FeZnO3 [#2]
functional: r²SCAN + spin-orbit coupling
magnetic anisotropy energy density: 3.17 MJ/m³
anisotropy energy E_ani: 1.0 meV per magnetic atom

Mn4SrO8 [#12]
functional: r²SCAN + spin-orbit coupling
magnetic anisotropy energy density: 1.23 MJ/m³
anisotropy energy E_ani: 0.35 meV per magnetic atom
magnetocrystalline anisotropy field μ₀H_A: 3.4 T
magnetic hardness parameter: 1.38
upper bound on (BH)_max: 161 kJ/m³
spin magnetization: 0.90 T